Computed values

H4 Lu2 S2 Sr1 [I4/mmm, #139] (+1% uniaxial strain along [100]) was studied in PBEsol, where its lowest optical phonon frequency at Γ (imaginary shown as negative) equals 70.20 cm⁻¹. Within r2SCAN, ordered Ag₂ZnSiSe₁.₅S₂.₅ [P1, #1] (+3% uniaxial strain along [100]) is found to have a lowest optical phonon frequency at Γ (imaginary shown as negative) of 33.16 cm⁻¹, a direction-averaged optical dielectric constant of 6.194 and a directionally averaged long-wavelength refractive index of 2.489. ordered Nb₀.₅Ta₀.₅S₁.₅Te₀.₅ [P3m1, #156] was studied in HSE06+D3(BJ), where its lowest optical phonon frequency at Γ (imaginary shown as negative) equals 14.31 cm⁻¹. Within PET-OMat-S (machine-learned potential), ordered ScZr₀.₅Ti₀.₅Au₄ [I4/mmm, #139] is found to have a lowest optical phonon frequency at Γ (imaginary shown as negative) of 45.47 cm⁻¹. intermetallic HfNi₅Al₄ [P4/mmm, #123] was studied in MACE-MPA-0 (machine-learned potential), where its lowest optical phonon frequency at Γ (imaginary shown as negative) equals 67.00 cm⁻¹. Within PBEsol, Ti₂TaC₃ (titanium tantalum carbide) [P3̄m1, #164] is found to have a lowest optical phonon frequency at Γ (imaginary shown as negative) of 142.9 cm⁻¹. Au2N2C2SO [Pm] (+2% biaxial strain in the (001) plane) was studied in HSE06+D3, where its lowest optical phonon frequency at Γ (imaginary shown as negative) equals 39.47 cm⁻¹. Within r2SCAN, intermetallic MgYPdGa [F4̄3m, #216] is found to have a lowest optical phonon frequency at Γ (imaginary shown as negative) of 79.13 cm⁻¹ and a mean free path of electrons at room temperature of 3.330 nm. ordered Hg₀.₂₅Cd₀.₇₅Se₀.₅Te₀.₅ [Cmm2, #35] was studied in PET-OMat-S (machine-learned potential), where its lowest optical phonon frequency at Γ (imaginary shown as negative) equals 20.41 cm⁻¹, its lattice thermal conductivity (κxx + κyy + κzz)/3 at room temperature equals 1.546 W m-1 K-1 and its average κL at room temperature (isotopically pure) equals 1.554 W m-1 K-1. MgTe (magnesium telluride) [R3m, #160] (-1% biaxial strain in the (0001) plane) was studied in r2SCAN, where its lowest optical phonon frequency at Γ (imaginary shown as negative) equals 36.53 cm⁻¹, its lattice thermal conductivity (κxx + κyy + κzz)/3 at room temperature equals 13.06 W m-1 K-1, its basal-plane (⊥ c) lattice thermal conductivity at room temperature equals 12.89 W m-1 K-1, its κL,c(300 K) equals 13.39 W m-1 K-1 and its average κL at room temperature (isotopically pure) equals 13.71 W m-1 K-1. Within r2SCAN, ZnAlSiN3 [P21] is found to have a lowest optical phonon frequency at Γ (imaginary shown as negative) of 156.3 cm⁻¹. O8 Pb1 Sn1 Sr1 Ti2 [Cm, #8] (on the lattice of SrCaTi2SnO8) was studied in HSE06, where its lowest optical phonon frequency at Γ (imaginary shown as negative) equals 63.16 cm⁻¹. Within HSE06, intermetallic V₅Mo [P3̄m1, #164] (+1.2% biaxial strain in the (0001) plane) is found to have a lowest optical phonon frequency at Γ (imaginary shown as negative) of 132.7 cm⁻¹. Nb2Ru [P4/mmm] was studied in HSE06, where its lowest optical phonon frequency at Γ (imaginary shown as negative) equals 80.38 cm⁻¹. Within r2SCAN, Ga₅AlN₆ (gallium aluminum nitride) [Cmmm, #65] (-1% biaxial strain in the (001) plane) is found to have a lowest optical phonon frequency at Γ (imaginary shown as negative) of 150.0 cm⁻¹, a direction-averaged optical dielectric constant of 6.718 and a directionally averaged long-wavelength refractive index of 2.592. intermetallic VPd [Pmma, #51] (+1.5% uniaxial strain along [100]) was studied in optPBE-vdW, where its lowest optical phonon frequency at Γ (imaginary shown as negative) equals 40.73 cm⁻¹. ordered BaS₀.₅Te₀.₅ [P4/mmm, #123] was studied in r2SCAN, where its lowest optical phonon frequency at Γ (imaginary shown as negative) equals 42.77 cm⁻¹. Within r2SCAN, ordered ZrTiGe₀.₅Si₀.₅ [P4mm, #99] is found to have a lowest optical phonon frequency at Γ (imaginary shown as negative) of 132.9 cm⁻¹. Within PET-MAD-S 1.6 (machine-learned potential), Hf3TaAl2C2 [P3m1] is found to have a lowest optical phonon frequency at Γ (imaginary shown as negative) of 58.54 cm⁻¹. Pb2MgSnS4 [P2/m] was studied in r2SCAN, where its lowest optical phonon frequency at Γ (imaginary shown as negative) equals 29.93 cm⁻¹. intermetallic Ag₄Al [Immm, #71] (on the lattice of Mg4Al) was studied in SevenNet-l3i5 (machine-learned potential), where its lowest optical phonon frequency at Γ (imaginary shown as negative) equals -33.73 cm⁻¹. Within PBEsol, intermetallic Cu₄RuAl₅ [P4/mmm, #123] is found to have a lowest optical phonon frequency at Γ (imaginary shown as negative) of 81.04 cm⁻¹. Within vdW-DF-cx, BiSeBr (bismuth selenobromide) [P6₃mc, #186] is found to have a lowest optical phonon frequency at Γ (imaginary shown as negative) of 23.14 cm⁻¹. Within LDA, rhombohedral Bi2Se3 [R-3m] (-3% uniaxial strain along [0001]) is found to have a lowest optical phonon frequency at Γ (imaginary shown as negative) of 48.53 cm⁻¹. Br2 Cl1 I3 Rb2 Zr1 [Cm, #8] was studied in PBEsol, where its lowest optical phonon frequency at Γ (imaginary shown as negative) equals 17.92 cm⁻¹, its direction-averaged optical dielectric constant equals 3.961 and its directionally averaged long-wavelength refractive index equals 1.990. CaSeO₄ (calcium selenate) [I4₁/amd, #141] was studied in r2SCAN, where its lowest optical phonon frequency at Γ (imaginary shown as negative) equals 63.49 cm⁻¹, its lattice thermal conductivity (κxx + κyy + κzz)/3 at room temperature equals 5.998 W m-1 K-1, its basal-plane (⊥ c) lattice thermal conductivity at room temperature equals 5.332 W m-1 K-1, its κL,c(300 K) equals 7.331 W m-1 K-1 and its average κL at room temperature (isotopically pure) equals 6.050 W m-1 K-1. NiAs-type IrSn was studied in MACE-MPA-0 (machine-learned potential), where its lowest optical phonon frequency at Γ (imaginary shown as negative) equals 94.75 cm⁻¹. B3 beryllium selenide (+2.4% biaxial strain in the (111) plane, other dimensions held) was studied in r2SCAN, where its lowest optical phonon frequency at Γ (imaginary shown as negative) equals 453.2 cm⁻¹. ordered Hg₀.₈Cd₀.₂S [I4̄m2, #119] was studied in r2SCAN, where its lowest optical phonon frequency at Γ (imaginary shown as negative) equals 19.37 cm⁻¹. Within HSE06, MgPd5 [Cmmm] (+2.4% biaxial strain in the (001) plane, other dimensions held) is found to have a lowest optical phonon frequency at Γ (imaginary shown as negative) of 102.7 cm⁻¹. ordered In₀.₂Ga₀.₈As [I4̄m2, #119] was studied in GFN1-xTB (tight binding), where its lowest optical phonon frequency at Γ (imaginary shown as negative) equals 28.95 cm⁻¹. Within r2SCAN, PbSnSSe [R3m] (+1.6% uniaxial strain along [1-100]) is found to have a lowest optical phonon frequency at Γ (imaginary shown as negative) of 28.96 cm⁻¹.